Ir4In3GaB2 (C2, #5), (010)-oriented surface | BEEF-vdW, on RPBE's structures | energy of adsorption Ead of hydrogen at the BEEF-vdW level -0.11 eV
HgInO2 (P63/mmc) | PET-MAD-S 1.6 (machine-learned potential) | volume per atom 15.7 Å3/atom
B2 cobalt aluminide (Pm-3m, #221) | DFT (PBE) (remark: without LO-TO splitting) | highest phonon wavenumber at q = 0 (without LO–TO splitting) 327 cm⁻¹
BaMgSi (P4/nmm, #129), temperature: 300 | PET-OMAD, anharmonic (SCPH), on a structure that the potential relaxed and DFT didn't | lowest static mode wavenumber in the superlattice at 300 K from SCPH using a machine-learned force field 35 cm⁻¹ | SCPH static frequency of the lowest cell-doubling phonon at 300 K with an MLIP 35 cm⁻¹ | degree of anharmonicity σ at 300 K from SCPH with a machine-learning potential 0.22 | vibrational free energy at 300 K from SCPH with a machine-learned potential -26.4 meV per atom | onset temperature of phonon stability (SCPH, ML potential) 0.0 K
MnCo4Al3 (Im-3m, #229) | DFT (r2SCAN) | total magnetic moment per atom 0.54 μB/atom
Ag2CuSn (I-4m2, #119) | DFT (PBEsol) | volume per atom 16.8 Å3/atom
MgCuO2 (P-4m2, #115) | MACE-MPA-0 (machine-learned potential) | lowest optical phonon frequency at Γ (imaginary shown as negative) 183.2 cm⁻¹
YCoC2 (Amm2, #38), (100)-oriented surface | RPBE (remark: on (100), nearest to C and Co) | RPBE energy barrier for dissociative chemisorption of N2(g) 2.07 eV | RPBE activation energy for N2* dissociation 2.71 eV | N2 dissociation TS energy (RPBE) 2.07 eV | RPBE dissociative adsorption energy of N2 (adjacent fragments) 1.05 eV